Computed values

TiCoNiAl [F-43m, No. 216] by PBEsol+DMFT => electronic heat capacity coefficient γ 14.192 mJ/(mol K²)